Computed values

We ran HSE06 with spin–orbit coupling on CuS<sub>2</sub>SrTeY (space group Cmcm) and found that its undoped Seebeck coefficient with scattering by density of states (900 K) is -59 μV/K. When AgIn<sub>2</sub>SbTe<sub>2</sub> (space group I-4m2) is calculated with r2SCAN with spin–orbit coupling (remark: The undoped crystal's own electrons and holes change the coefficient by 10 μV/K or more up to 10¹⁹ per cm³ at 300 K, up to 10¹⁹ at 600 K and up to 10²⁰ at 900 K, and the second set's often at heavier doping and lower temperature too. Those values, of which some even have their sign reversed, hang on the gap, and on giving electrons and holes the same relaxation time. r2SCAN usually makes a gap too narrow. HSE06 gives these bands a gap of 0.28 eV), the undoped Seebeck coefficient with scattering by density of states (900 K) is -36 μV/K.